Within r2SCAN+rVV10, niobium dioxide (NbO2) (Cmmm, no. 65) is found to have a magnetic moment per formula unit of 0.00 μB.

Within DFT-r2SCAN, MnPt (P4/mmm) is found to have a magnetic moment per formula unit of 0.00 μB.

Br7 Cr1 In1 (P-1, no. 2) was studied in r2SCAN+U+rVV10, where its magnetic moment per formula unit equals 0.00 μB.

Cu2GaSe2I (Cmc21) was studied in r2SCAN+rVV10, where its magnetic moment per formula unit equals 0.00 μB.